First-principles data

(100)-oriented RbBaPS$_{4}$ surface (Pnma), terminated by RbS$_{2}$ over Ba by r2SCAN+rVV10 => azimuthally averaged tensile surface stress 0.2 N/m
TiCoBi (F-43m) by the relaxation of a second structure type (r2SCAN) => DFT bandgap change ΔE$_{g}$ on going to the PbFCl-type phase -1.01 eV, volume change on transformation to the PbFCl-type structure 3.7 %
Sc$_{3}$Mg$_{2}$ (P4/mmm) by DFT (r2SCAN) => mean Bader effective charge Q$_{B}$ of Sc 0.69 e, mean Bader effective charge Q$_{B}$ of Mg -0.89 e
rubidium calcium carbonate fluoride (RbCa(CO$_{3}$)F) (P-62m) by DFT (r2SCAN) => ordinary index of refraction n$_{o}$ (E ⊥ c) 1.565, refractive index for light polarized along the c axis 1.456
SrAl3 (Cmcm), (001) surface by DFT (r2SCAN) => surface formation energy 0.93 J/m^2
Sr$_{2}$MgWN$_{4}$ (Pmmn) by DFT (r2SCAN) (remark: has imaginary modes; without LO-TO splitting) => maximum zone-center phonon frequency (no LO-TO splitting) 958 1/cm
KErO$_{2}$ (R-3m), nitrogen substituting for oxygen (NO) by r2SCAN with HSE06 band edges => unpaired electron count at charge +2 1, unpaired electron count at charge +1 2, unpaired electron count at charge 0 1, unpaired electron count at charge -1 0.00
Ni$_{2}$PtAl$_{3}$ (P4/mmm) by DFT (r2SCAN) => volume 12.6 Å³/atom
Ti$_{5}$N$_{2}$ (C2/c) by DFT (r2SCAN) => volume 13.1 Å³/atom
Rb$_{2}$NiMnCl$_{6}$ (R-3m) by r2SCAN+U+rVV10 shifted to the HSE06 gap => refractive index for 589 nm light polarised normal to the c axis 1.83, refractive index along the c axis at 589 nm 1.84
Zn$_{2}$ScSn (P4/mmm) by rSCAN => volume 18.3 Å³/atom
MgIrGa$_{5}$ (P4/mmm) by DFT (r2SCAN) => iridium 5d density of states at the Fermi energy per eV per iridium atom 0.38, gallium 4s density of states at the Fermi energy per eV per gallium atom 0.087, gallium 4p density of states at the Fermi energy per eV per gallium atom 0.17